formula & space group & case & theory & remark & result & expt. \\
\hline
monoclinic NbLa2RbO6 & No. 12 & - & r²SCAN shifted to the HSE06 gap & - & static refractive index n(0) 1.97; electronic contribution to the dielectric constant 3.87; refractive index at 589 nm 2.00; long-wavelength refractive-index anisotropy 0.017; birefringence at a wavelength of 589 nm 0.020; Vd 37 & - \\
film of HfO2 (100) (Pca21) on orthorhombic MgTi2O5 (110) & - & - & r²SCAN+rVV10 with HSE06 band edges & - & VBO (HfO2 − MgTi2O5) 0.02 eV; CBO (HfO2 − MgTi2O5) 1.61 eV & - \\
tetragonal GeBSe4 & No. 88 & - & hybrid DFT (HSE06) & - & calculated bandgap energy 0.00 eV & - \\
rhombohedral SiS2 & No. 160 & - & rev-vdW-DF2 & - & calculated density 2.86 g/cm^3; density of states at the Fermi level 0.045 per eV per atom & SiS2 (orthorhombic, Ibam): density 2.02 g/cm³ \\
rhombohedral Cr4LaSe8 & No. 166 & - & hybrid DFT (HSE06) & - & calculated bandgap energy 0.00 eV & - \\
tetragonal PdCoSi & No. 129 & - & DFT (r2SCAN) & - & Co local moment 0.34 Bohr magnetons & - \\
monoclinic Ga2MgF6 & No. 15 & - & DFT (r2SCAN) & - & C11 68.9 GPa; C12 25.2 GPa; C13 31.6 GPa; C22 28.6 GPa; C23 12.4 GPa; C33 104 GPa & - \\
rhombohedral Bi2Au9Ca & No. 166 & - & DFT (r2SCAN) & - & PDOS(EF) of calcium 3d orbitals per eV per atom of Ca 0.32; PDOS(EF) of gold 5d orbitals per eV per atom of Au 0.087; PDOS(EF) of bismuth 6s orbitals per eV per atom of Bi 0.031; PDOS(EF) of bismuth 6p orbitals per eV per atom of Bi 0.67 & - \\
CaB2C6 & Fmm2 & at 600 K & DFT (r2SCAN) & - & phonon frequency at which cumulative κ_lat reaches 50% of the total 585 cm-1; phonon frequency at which cumulative κ_lat reaches 90% of the total 980 cm-1 & - \\
orthorhombic RuNiLa & No. 74 & - & DFT (r2SCAN) & - & ρλ along the worst axis 28.2 ×10⁻¹⁶ Ω m²; spin polarization P of the electric current -1 % & - \\
tetragonal AlCuGeSiAs4(211) & No. 82 & - & DFT (r2SCAN) & - & surface energy 0.83 J/m^2 & - \\
monoclinic Zn4Se2STe & No. 6 & - & rVV10+U & - & average volume per atom 24.0 Å3/atom & - \\
Ba2In2O5 & P4/mmm & - & r²SCAN+SOC & The undoped crystal's own electrons and holes change the coefficient by 10 μV/K or more up to 10¹⁸ per cm³ at 600 K and up to 10¹⁹ at 900 K, and the second set's often at heavier doping and lower temperature too. Those values, of which some even have their sign reversed, hang on the gap, and on giving electrons and holes the same relaxation time. r2SCAN usually makes a gap too narrow. HSE06 gives these bands a gap of 1.45 eV & undoped electrical conductivity over relaxation time along the a axis at 600 K 0.0073 ×10¹⁸ per Ω m s; undoped electrical conductivity over relaxation time along the a axis at 900 K 0.13 ×10¹⁸ per Ω m s; intrinsic c-axis conductivity normalised by the relaxation time τ at 600 K 0.0034 ×10¹⁸ per Ω m s; intrinsic c-axis conductivity normalised by the relaxation time τ at 900 K 0.063 ×10¹⁸ per Ω m s & - \\
tetragonal MnMgSe2(001) & No. 115 & terminated by half a plane of Mn, with Se beneath, from the bulk band edges & r²SCAN+rVV10 & - & surface IP 5.78 eV & - \\
junction between Ge and Al0.125Ga0.875As0.25P0.5Sb0.25 on Ge(110) & - & - & HSE06+SOC & - & VBO (Ge − Al0.125Ga0.875As0.25P0.5Sb0.25) 0.552 eV; calculated band gap of Ge 0.716 eV; calculated band gap of Al0.125Ga0.875As0.25P0.5Sb0.25 1.58 eV & - \\
hexagonal WHgN2 & No. 194 & - & Boltzmann equation in r²SCAN & without scattering by electrons; metallic, and in good metals electrons carry most of the heat; the lattice part leaves out scattering by electrons, so may be too high & ratio of maximum to minimum directional lattice thermal conductivity at 300 K from the Boltzmann transport equation with the r2SCAN functional 2.14; lattice contribution to the thermal conductivity along the least conducting axis at 300 K, calculated by solving the BTE with the r²SCAN functional 35.42 W/m-K; direction-averaged lattice contribution to the thermal conductivity at 300 K from Boltzmann transport theory at the r2SCAN level 62.25 W/m-K; average lattice thermal conductivity at 300 K for a grain size of 50 nm (r2SCAN) 20.0 W/m-K & - \\
TaNbS4 & Pm & - & r²SCAN+rVV10 & - & in-plane electron effective mass 1.6 mₑ; electron density-of-states effective mass 6.3 mₑ; conduction band effective density of states Nc at 300 K 4e+20 cm^-3; separation between the lowest conduction band and the next one of the same spin 0.06 eV; hole effective mass mh* 2.3 mₑ; intralayer hole effective mass 1.8 mₑ & - \\
orthorhombic ScCu3O6 & No. 65 & - & r²SCAN and HSE06 & - & electronic contribution to the dielectric constant 9.73; ionic permittivity 8.02; RI 3.12; linear birefringence 0.088; reflectivity below the band gap 0.265; αe 18.0 Å³ per formula unit & - \\
tetragonal YSc5N6 & No. 123 & - & DFT (r2SCAN) & - & E_f -2.14 eV/atom & - \\
Sn17Ge2 & P1 & no spin & DFT (r2SCAN) & - & E_f 0.14 eV/atom & - \\
rhombohedral Ru3CoCe2 & No. 166 & - & DFT (r2SCAN) & - & net magnetization 0.29 Bohr magnetons per atom & - \\
monoclinic SnPdLa4 & No. 11 & 119Sn Mössbauer spectroscopy & DFT (r2SCAN) & - & isomer shift (IS) at the Sn site relative to CaSnO3 or SnO2 1.83 mm/s & - \\
film of hexagonal CdS (11-20) on orthorhombic InSbS3 (001) & - & - & r²SCAN+rVV10 with HSE06 band edges & - & VBO (CdS − InSbS3) 0.05 eV; CBO (CdS − InSbS3) 0.09 eV & - \\
Al0.5Ga0.5P/In0.1875Ga0.8125P on Al0.375Ga0.625P(001) & - & - & HSE06+SOC & - & CBO (In0.1875Ga0.8125P − Al0.5Ga0.5P) 0.244 eV; VBO (Al0.5Ga0.5P − In0.1875Ga0.8125P) -0.382 eV; calculated band gap of Al0.5Ga0.5P 2.233 eV; calculated band gap of In0.1875Ga0.8125P 2.095 eV & - \\